{"formula": "Ba2CuAs2O8", "sg": "#12", "xc": "r2SCAN", "B/G ratio": 2.67, "longitudinal elastic wave velocity (vl) [km/s]": 4.38, "transverse sound velocity [km/s]": 2.19, "average speed of sound [km/s]": 2.46, "Debye temperature [K]": 283, "theoretical minimum κL [W m⁻¹ K⁻¹]": 0.73}
{"formula": "Ru6LaCaB4", "sg": "#47", "xc": "r2SCAN", "remark": "metallic, and in good metals electrons carry most of the heat", "B/G ratio": 2.31, "longitudinal elastic wave velocity (vl) [km/s]": 6.30, "transverse sound velocity [km/s]": 3.30, "average speed of sound [km/s]": 3.69, "Debye temperature [K]": 464, "theoretical minimum κL [W m⁻¹ K⁻¹]": 1.3}